Zr2CdN (space group No. 194)
functional: r2SCAN
unit cell volume (Z = 2): 140.4 Å³

Ca2Rh (space group Fm-3m)
functional: PET-OMAD-S (machine-learned potential)
unit cell volume (12 atoms): 315.0 Å³

MoCoAl2 (space group No. 123)
functional: LDA
unit cell volume (Z = 1): 51.21 Å³

W4Mo4Cr (space group No. 69)
functional: r2SCAN
unit cell volume: 552.7 Å³
number of formula units Z: 4

Cd2Hg4Se3S3 (space group No. 1)
functional: Stillinger-Weber (force field)
unit cell volume (Z = 1): 317.4 Å³
volume per atom: 26.45 Å³

CaSb (space group No. 194)
functional: r2SCAN+rVV10
unit cell volume: 128.0 Å³
number of formula units Z: 2
volume per atom: 32.01 Å³

CsKMgSe2 (space group No. 115)
functional: LDA
unit cell volume (Z = 1): 159.6 Å³

FeNiPBr (space group No. 156)
functional: MACE-MPA-0 (machine-learned potential)
unit cell volume: 62.73 Å³
number of formula units Z: 1

half-Heusler ScRhTe
functional: r2SCAN
unit cell volume (Z = 4): 247.2 Å³

BaCu2Ge2 (space group I4/mmm)
functional: PBEsol
unit cell volume: 194.0 Å³
number of formula units Z: 2

Cd4HgSTe4 (space group No. 44)
functional: LDA
unit cell volume: 631.5 Å³
number of formula units Z: 2

Mg4ZrN4 (space group No. 2)
functional: HSE06
unit cell volume: 229.1 Å³
number of formula units Z: 2

lead(II) telluride (space group No. 187)
functional: r2SCAN+rVV10
unit cell volume: 206.7 Å³
number of formula units Z: 3

HfTiAl (space group No. 194)
functional: HSE06
unit cell volume (6 atoms): 109.6 Å³

Bi2PS (space group No. 166)
functional: r2SCAN
unit cell volume (hexagonal axes, Z = 3): 300.1 Å³

Ta2CrMn3 (space group No. 166)
functional: r2SCAN
remark: doubtful
unit cell volume (hexagonal axes, Z = 3): 249.3 Å³

Cr7Ga3 (space group No. 12)
functional: PBEsol
remark: doubtful
unit cell volume (Z = 2): 249.2 Å³

Ba3Ti6Ta2O21 (space group No. 193)
functional: r2SCAN
unit cell volume: 822.4 Å³
number of atoms in the cell: 64

Fe5Al3 (space group No. 229)
functional: r2SCAN+rVV10
unit cell volume: 197.8 Å³
number of atoms in the cell: 16

AuNi3In (space group C2/m)
functional: LDA
unit cell volume: 265.8 Å³
number of formula units Z: 4

UNi4Pt (space group No. 216)
functional: r2SCAN
unit cell volume (Z = 4): 316.3 Å³

RuSn3Pb5 (space group Amm2)
functional: HISS
unit cell volume: 484.5 Å³
number of atoms in the cell: 18

Li4MgZnCd2As4 (space group No. 121)
functional: PBEsol
unit cell volume: 460.7 Å³
number of formula units Z: 2
volume per atom: 19.20 Å³

TiNbO4 (space group No. 65)
functional: PBEsol
unit cell volume (12 atoms): 132.2 Å³
volume per atom: 11.02 Å³